formula, space group, theory, result
MoNiSi, F-43m, MACE-MPA-0 (machine-learned potential), cell volume V (Z = 4) 175.0 Å³
Ag3HgTi4, I4/mmm, BEEF-vdW, unit cell volume (Z = 2) 286.0 Å³